Simulation summary

r²SCAN+rVV10 predicts that SrZn2Bi2 in Fmmm has a states at the Fermi level of 0.25 per eV per atom.

r²SCAN+rVV10 gives Rb3Ce2PaSe6 in C2/m a states at the Fermi level of 0.54 per eV per atom.